Calculated properties

formula & symmetry & system & functional & remark & 300 K electron mobility, perpendicular to the plane of strain [cm² V⁻¹ s⁻¹] \\
\hline
ordered Ga0.5Al0.5P & P-4m2, #115 & (110)-plane biaxial strain: +2.4% & PBEsol on HSE06 bands + SOC & doubtful & 132.6 \\